Simulation summary

Task: estimate the HSE06 hybrid DFT result for SnMn2MgO6 (R3).
Answer: calculated bandgap 1.61 eV

Task: estimate the DFT (PBEsol) result for PdSr4Ba11O16 (I4/mmm).
Answer: calculated bandgap 0.21 eV

Task: estimate the r2SCAN+rVV10 result for CrCsP2O2Se5 (P1).
Answer: calculated bandgap 1.24 eV

Task: estimate the HSE06 hybrid DFT result for C22H40N14S4 (P-1).
Answer: calculated bandgap 3.87 eV